DFT results

Sn₄Cu₄Ca₃ in Immm
functional: DFT-r2SCAN
net magnetic moment: 0.00 μB per atom

La₂LiRbSe₄ in Cmcm, 300 K
functional: r2SCAN+rVV10
cubic forces at classical thermal displacements percent of harmonic: 21
four phonon percent of heat carrying phonons scattering: 16
tunnelling percent of conductivity: 7

InZr₃ in P6₃/mmc
functional: DFT-HSE06
lowest optical phonon at the zone centre (negative if imaginary): 101.3 cm⁻¹

AmTe in Fm3̄m
functional: r2SCAN+rVV10
shear modulus: 27 GPa
Young's modulus: 68 GPa